{"formula": "CsPt4Cd2In5", "sg": "P4/nmm, tetragonal", "case": "metal: Cs", "xc": "r2SCAN+rVV10", "lower limit of the electrochemical stability window vs. Cs [V]": 0.00, "gravimetric cesium storage capacity in the initial reduction step [mAh/g]": 3, "upper limit of the electrochemical stability window vs. Cs [V]": 0.02, "theoretical Cs capacity of the first oxidation plateau [mAh/g]": 9}